Calculated properties

| Crystal | Space group | Functional | Net moment per formula unit [μB] |
|---|---|---|---|
| K₃TlAt₄ | P6₃/mmc, no. 194 | r2SCAN+rVV10 | 0.00 |